Computed values

AM05 predicts that RhNiCuAl3 (space group Amm2, orthorhombic) has a unit cell volume of 151.4 Å³ and a number of atoms in the cell of 12.
r2SCAN gives K2PtH2 (space group Fdd2, orthorhombic) a unit cell volume (40 atoms) of 949.2 Å³.
r2SCAN gives Rb4Au2O (space group C2/m, monoclinic) a unit cell volume (14 atoms) of 461.0 Å³.
r2SCAN predicts that LiScOSe (space group I-4m2, tetragonal) has a unit cell volume (Z = 4) of 262.1 Å³ and a volume per atom of 16.38 Å³.